Simulation summary

antifluorite sodium selenide (Fm3̄m, #225); r2SCAN; unit cell volume: 312.3 Å³; number of atoms in the cell: 12
KHgS (C2/m, #12); PBEsol; unit cell volume (Z = 4): 329.9 Å³
In₃GaSe₃S (P3m1, #156); PBE+D3(BJ); unit cell volume: 217.9 Å³; number of formula units Z: 1; volume per atom: 27.24 Å³
BaCaTi₂O₆ (Fm3̄m, #225); PET-OMAD-S (machine-learned potential); volume of the unit cell: 479.0 Å³; number of formula units Z: 4
δ-gallium selenide (P6₃mc, #186); PBE+D3(BJ); volume of the unit cell (Z = 8): 391.6 Å³
Au₃In₂Sb (Cmcm, #63); PBEsol; cell volume V (Z = 4): 534.3 Å³; volume per atom: 22.26 Å³
CsBaNpBr6 (P-31c); r²SCAN+U; cell volume (Z = 2): 850.1 Å³
BaCuAs (P6₃/mmc, #194); HSE06; unit cell volume (Z = 2): 152.2 Å³